[rev-vdW-DF2] MnS2 (P63mc), -3.6% biaxial strain in the (0001) plane: cell parameter a = 3.180 Å, lattice constant c = 11.61 Å, density ρ = 3.889 g cm⁻³, ⟨dNN⟩ = 2.301 Å, shortest Mn–neighbor distance in the first coordination shell = 2.300 Å, maximum distance from Mn to its first-shell neighbors = 2.304 Å [expt.: unstrained MnS2 (pyrite, Pa-3): density = 3.4816 g/cm³ (301 K, X-ray diffraction)]
[r²SCAN] RbAu2F8 (P-1): theoretical bandgap = 0.00 eV
[r²SCAN] Fe5Se4 (I4/m, No. 87): unscreened plasma frequency = 1.26 eV, Fermi velocity vF (rms) = 1.79 ×10⁵ m/s, product of electrical resistivity ρ and carrier mean free path λ = 63.0 ×10⁻¹⁶ Ω m², lowest plasma frequency ωp = 1.22 eV, maximum plasma energy ħω_p = 1.34 eV, resistivity scaling figure of merit ρλ for the best axis = 58.3 ×10⁻¹⁶ Ω m²
[r2SCAN+rVV10] C20H24N2 (P-1, No. 2): electron occupation of the 2p subshell per carbon atom = 2.9, DOS-weighted average of E − E_VBM over occupied C 2p states = -4.74 eV, electron occupation of the 1s subshell per hydrogen atom = 0.7, DOS-weighted average of E − E_VBM over occupied H 1s states = -5.05 eV, electron occupation of the 2p subshell per nitrogen atom = 3.5, DOS-weighted average of E − E_VBM over occupied N 2p states = -3.76 eV
[HSE06] GaVO2 (C2/m, No. 12): theoretical bandgap = 0.00 eV
[r²SCAN] Dion–Jacobson layered perovskite CsLaNb2O7: rigidity modulus = 46.3 GPa, E-modulus = 117 GPa, transverse contraction ratio = 0.26, density ρ = 5.47 g cm⁻³, bulk modulus under hydrostatic loading = 76.7 GPa, elastic anisotropy (universal index) = 2.0
[PBEsol+SOC] Ti3ZrC2As2 (P3m1, No. 156): theoretical bandgap = 0.00 eV
[GGA-PBEsol] Mg3BeN2O (P4/mmm): εs = 12.1
[r²SCAN] Ni2AuZn (I4/mmm, No. 139), -0.75% (001) biaxial strain (remark: doubtful: the average over energy may be far from the value at the Fermi level itself, and can even change the other way): electronic density of states near the Fermi level (within about 0.2 eV) = 0.838 states/eV per atom
[r²SCAN] SrCaMgBi2 (Cmc2_1, No. 36) (remark: signs depend on the cell's orientation): d33 coefficient for second-harmonic generation = -37.6 pm/V, d31 coefficient for second-harmonic generation = -25.8 pm/V, d32 coefficient for second-harmonic generation = 20.4 pm/V
[r²SCAN] Ni14PtCu (Amm2): formation enthalpy = 0.01 eV per atom
[r²SCAN] Ir4Ga3Al (P4/mmm, No. 123): dNN(Ir–Al) = 2.60 Å, dNN(Ir–Ga) = 2.61 Å